Simulation summary

crystal & space group & method & result \\
\hline
trigonal N2 Zn3 & P$\bar{3}$m1 & PET-OMAD-S (machine-learned potential) & cell volume 54.01 Å³; number of atoms in the cell 5; volume per atom 10.80 Å³ \\
orthorhombic Li2 Rh1 Sr1 & Pmmn & r2SCAN & unit-cell volume (8 atoms) 165.8 Å³; volume per atom 20.73 Å³ \\
wurtzite AlAs & - & PBEsol & cell volume V 91.84 Å³; number of atoms in the cell 4 \\
trigonal Ge1 Si1 Sn2 & P$\bar{3}$m1 & MACE-MPA-0 (machine-learned potential) & volume of the unit cell 226.9 Å³; number of formula units Z 2 \\
trigonal Al1 Ni1 Rh1 & P3m1 & LDA & unit cell volume (6 atoms) 75.47 Å³ \\
NaLiBi2O6 & R32 & PBEsol & unit-cell volume (hexagonal axes, 30 atoms) 382.7 Å³ \\
orthorhombic Ge3 Mo2 Si3 Tc1 & Pnma & r2SCAN & unit cell volume 529.6 Å³; number of formula units Z 4 \\
MnFeCoNi & P2/m & MEAM (force field) & cell volume (4 atoms) 45.97 Å³; volume per atom 11.49 Å³ \\
CaFe2O4-type SrSc$_2$O$_4$ & - & MACE-MPA-0 (machine-learned potential) & conventional cell volume (28 atoms) 358.2 Å³ \\
trigonal Be2 Br2 C1 O3 & P321 & r²SCAN+rVV10 & conventional cell volume 137.9 Å³; number of formula units Z 1 \\
orthorhombic Al1 Bi1 In1 P1 & Pmm2 & r2SCAN & volume of the unit cell 114.0 Å³; number of formula units Z 1 \\
tetragonal Br5 Cs2 Ir1 & P4/mmm & LDA & unit cell volume (8 atoms) 261.1 Å³; volume per atom 32.64 Å³ \\
MgSc2O4 & Fd-3m & r2SCAN & unit cell volume 669.2 Å³; number of formula units Z 8 \\
KCuSe & P63/mmc & r2SCAN & unit-cell volume 144.5 Å³; number of formula units Z 2 \\
B2 ScAg & Pm-3m & r2SCAN & volume of the unit cell 39.89 Å³; number of formula units Z 1 \\
CaPoO3 & R3c & HSE06 & unit-cell volume (hexagonal axes, Z = 6) 469.5 Å³ \\
orthorhombic S4 Se1 Zn5 & Imm2 & PBEsol & unit-cell volume (20 atoms) 396.0 Å³; volume per atom 19.80 Å³ \\
hexagonal Ru2 Si1 & P$\bar{6}$2m & PBEsol & volume of the unit cell 116.1 Å³; number of atoms in the cell 9 \\
hexagonal Li1 Na1 S1 & P$\bar{6}$2m & r²SCAN+rVV10 & volume of the conventional unit cell (9 atoms) 152.7 Å³ \\
monoclinic C4 Hf1 Ta3 & C2/m & PET-OMat-S (machine-learned potential) & cell volume V (16 atoms) 184.1 Å³ \\
tetragonal As1 Li1 Mn2 N1 & P4/mmm & r2SCAN & volume of the unit cell 63.55 Å³; number of atoms in the cell 5 \\
hexagonal Ge1 Mn1 Nb1 & P$\bar{6}$2m & r2SCAN & volume of the conventional unit cell 138.5 Å³; number of atoms in the cell 9 \\
tetragonal Mn1 N3 Ti2 & I4/mmm & r2SCAN & conventional cell volume (36 atoms) 340.2 Å³ \\
TiMoRu3Co3 & P4mm & mBEEF & unit-cell volume (Z = 1) 99.66 Å³; volume per atom 12.46 Å³ \\
LuB2C & Pbam & r2SCAN & unit-cell volume (Z = 4) 161.3 Å³ \\
cubic CdF$_2$ & - & HSE06 & volume of the conventional unit cell 159.0 Å³; number of formula units Z 4 \\
orthorhombic Co1 Pd2 Te2 & Ibam & r²SCAN+rVV10 & unit cell volume 360.6 Å³; number of formula units Z 4; volume per atom 18.03 Å³ \\
tetragonal Al4 Fe1 Hf1 In1 & P4/mmm & r2SCAN & unit cell volume 118.3 Å³; number of formula units Z 1 \\
orthorhombic Cu3 La2 Zn2 & Cmcm & r²SCAN+rVV10 & cell volume V (Z = 4) 545.7 Å³ \\
Ti5V7 & P-3m1 & r2SCAN & unit-cell volume 184.4 Å³; number of formula units Z 1 \\
orthorhombic Al1 Ru1 & Cmme & r2SCAN & unit-cell volume (Z = 8) 219.8 Å³; volume per atom 13.74 Å³ \\
tetragonal Au1 Cl6 Cs2 H1 & I4/mmm & HSE06 & conventional cell volume 609.9 Å³; number of formula units Z 2 \\